Simulation summary

[r2SCAN] hexagonal V₃Sr₅O₁₂F [P6₃/m, No. 176]: formation energy from the elements = -3.2 eV/atom
[PBEsol] hexagonal IrAuO₂ [P6₃/mmc, No. 194], on the lattice of AuAlO2: calculated E_gap = 0.6 eV
[r2SCAN+rVV10] Rh(111) on top of V-terminated cubic perovskite-structured SrVO₃(001) (remark: this method failed its lab check): reversible work per unit area to separate the interface into two free surfaces = 1.93 J/m^2, work of adhesion W_ad (at most 2γ_metal) = 1.93 J/m^2, θ_c = 106 degrees
[r2SCAN] BiCuZrS4 [Imma]: 1D u_rms(Bi) at 0 K = 0.036 Å, 1D u_rms(Cu) at 0 K = 0.054 Å, 1D u_rms(Zr) at 0 K = 0.041 Å, 1D u_rms(S) at 0 K = 0.051 Å
[r2SCAN+U] tetragonal MnSrBaO₄ [I4mm, No. 107], at 600 K: frequency ω at which the normalized cumulative κ_L of 100 nm grains reaches 50% = 84 1/cm, frequency ω at which the normalized cumulative κ_L of 100 nm grains reaches 90% = 349 1/cm
[HSE06] triclinic CoP₃O₉ [P1̄, No. 2]: highest Co on-site moment magnitude within atom-centered spheres = 3.11 μ_B, highest O on-site moment magnitude within atom-centered spheres = 0.14 μ_B
[r2SCAN] monoclinic SnAg₅Pd₆ [P2/m, No. 10]: principal EFG component V_zz at the Sn site = -5.41 ×10²¹ V/m², electric field gradient asymmetry η at the tin nucleus = 0.36
[the study of a defect in DD-RSH-CAM (with r2SCAN's lattice and size correction)] CeHf3O8 [P1], In on Hf's site: E_C − E_D (DD-RSH-CAM) = 4.01 eV, defect acceptor ionization energy E_A − E_V from DD-RSH-CAM = 1.73 eV, DD-RSH-CAM depth of the defect's deepest level from the nearer band edge = 1.73 eV
[r2SCAN+U] KGdNiO3 [Cmcm]: energy above the convex hull = 192 meV/atom, density ρ = 5.07 g/cm³
[PBEsol] monoclinic Ni₃Pt₃Mn₂ [Cm, No. 8] (remark: not the ground state): net spin moment = 0.9 μB per atom
[r2SCAN + SOC] trigonal CaSr₂Te₃ [P3̄m1, No. 164], hole transport: thermoelectric power at 600 K and a carrier density of 1e+18 cm⁻³ = 550 μV/K, thermoelectric power at 600 K and a carrier density of 1e+19 cm⁻³ = 354 μV/K, thermoelectric power at 600 K and a carrier density of 1e+20 cm⁻³ = 169 μV/K
[HSE03] hexagonal SnHgSr(112̄0) surface [P6₃mc, No. 186], 4.9 Å film: surface electron affinity χ = 2.9 eV
[r2SCAN+rVV10] Sc6AgTe2 [P-62m], (10-10) surface, 20.2 Å film: workfunction = 3.6 eV
[LDA] tetragonal ordered YSc₀.₅Al₀.₅N₂ [I4̄, No. 82]: calculated widest gap in the density of states around E_F = 2.057 eV, calculated energy gap between occupied and unoccupied states = 2.057 eV
[r2SCAN shifted to the HSE06 gap] triclinic Ca₃B₂O₆ [P1̄, No. 2]: threshold energy for direct absorption of 1 per micrometer = 6.91 eV, calculated offset of the absorption onset above the band gap = 1.07 eV, threshold energy for direct absorption of 10 per micrometer = 7.71 eV, α_direct at λ = 589 nm = 0.00 per μm, η_max of an ideal 0.5 μm thick solar cell (direct transitions only) = 0.0 %
[r2SCAN+rVV10] galena (PbS) [Fm3̄m, No. 225], (100) slab: surface electron affinity χ from a semilocal functional = 3.67 eV, surface semi-local DFT ionization potential (IP) = 4.11 eV; vs expt.: PbS (Fm-3m): surface electron affinity 4.6 eV (300 K), surface ionisation energy 5 eV (photoemission threshold)